r²SCAN gives manganese nickel antimonide (MnNiSb2) in P-3m1, No. 164 a bulk modulus of 78 GPa.
r2SCAN with HSE06 band edges predicts that N substituting for Se (N_{Se}) in Mg5SeS4 in I4/mmm, No. 139 (remark: further charges may be stable) has a transition level above valence band (0/-1) of 0.66 eV and a transition level below conduction band (0/-1) of 2.85 eV.
HSE06 predicts that AgZrF6 in P-1 has a calculated band gap of 2.95 eV.
r2SCAN with HSE06 band edges gives the MoSi2/Si(111) interface, with Sb segregated at the interface (remark: this method failed its lab check) an electron barrier of 0.47 eV and a hole barrier of 0.65 eV.
r2SCAN with HSE06 band edges predicts that V2C on α-Ga2O3(0001) (remark: this method failed its lab check) has an electron barrier of 0.17 eV and a hole barrier of 4.45 eV.
PET-OMat-S (machine-learned potential) predicts that the Ir-Rh-Co compound Ir2RhCo2 in Cmcm, No. 63 has a formation energy of 0.03 eV per atom.
r2SCAN+rVV10 gives Bi(NO3)(SeO3) in C2/c, No. 15 an energy above hull of 0.0 meV/atom, a cohesive energy of 3.88 eV/atom, a density of 5.45 g/cm³ and a formation energy with spin-orbit coupling of -0.803 eV/atom.
r²SCAN gives Ti3NiIr2In2Al in Amm2, No. 38 a calculated band gap with spin-orbit coupling of 0.00 eV.
r2SCAN with HSE06 band edges predicts that N on O's site in MgCdO2 in R3m (site 3a at 0 0 0.89) has a zero phonon line (hole capture at charge -1) of 1.98 eV, a relaxation energy (hole capture at charge -1) of 0.47 eV, a mean phonon energy (hole capture at charge -1) of 48 meV, a lower bound on the Huang Rhys factor (hole capture at charge -1) of 9.8, a classical barrier to nonradiative capture (hole capture at charge -1) of 1.23 eV and an emission peak if radiative (hole capture at charge -1) of 1.51 eV.
r2SCAN+SOC gives holes in strontium chromate(VI) in P2_1/c, No. 14 (remark: The holes are so heavy that they may hop rather than move in bands, which the calculation assumes) a Seebeck coefficient at 900 K (doping 1e+18 per cm³) of 843 μV/K, a Seebeck coefficient at 900 K (doping 1e+19 per cm³) of 645 μV/K, a Seebeck coefficient at 900 K (doping 1e+20 per cm³) of 446 μV/K and a Seebeck coefficient at 900 K (doping 1e+21 per cm³) of 249 μV/K.
r2SCAN+U+rVV10 gives the (100) surface of NH4CoPO4·H2O in Pmn21 (ending in O over 2 H) a tensile surface stress averaged over directions of -0.1 N/m.
r²SCAN gives the Mn-Pd-Zn compound MnPd6Zn3 in P2_1/m, No. 11 a plasma frequency of 4.25 eV, a rms Fermi velocity of 6.14 ×10⁵ m/s, a resistivity times mean free path of 17.8 ×10⁻¹⁶ Ω m², a lowest plasma frequency of 3.35 eV, a highest plasma frequency of 5.02 eV and a resistivity times mean free path along best axis of 13.1 ×10⁻¹⁶ Ω m².
r2SCAN+rVV10 predicts that the Ba-Ni-Zn compound BaNi2Zn9 in I4_1/amd, No. 141 has a formation energy of -0.22 eV per atom.
r²SCAN gives lanthanum zirconium oxide (La2ZrO5) in Pnma, No. 62 a mean Bader basin volume (La) of 18.9 Å³, a mean Bader basin volume (Zr) of 10.7 Å³ and a mean Bader basin volume (O) of 15.4 Å³.
r²SCAN predicts that Ti2NiIr2CuGa2 in P-4m2, No. 115 has a magnetic moment of 0.00 μB per atom.
HSE06+SOC gives conduction electrons in SrCaZnSbAs in Cmc2_1, No. 36 a Seebeck coefficient at 900 K (doping 1e+18 per cm³) of -503 μV/K, a Seebeck coefficient at 900 K (doping 1e+19 per cm³) of -339 μV/K and a Seebeck coefficient at 900 K (doping 1e+20 per cm³) of -161 μV/K.